First-principles data

DFT-LDA predicts that Ca2Pd3Zn in R-3m has a cell volume (hexagonal axes) of 316.3 Å³, a number of atoms in the cell of 18 and a volume per atom of 17.57 Å³.
HSEsol predicts that Hf4C2AsTe in P-6m2 has a volume of the unit cell (Z = 1) of 129.8 Å³ and a volume per atom of 16.22 Å³.
DFT (PBE) predicts that SrHfMoO6 in F-43m has a conventional cell volume (Z = 4) of 509.6 Å³ and a volume per atom of 14.16 Å³.
HSE12s gives LuPt3Ge in P4mm a cell volume V (5 atoms) of 91.98 Å³ and a volume per atom of 18.40 Å³.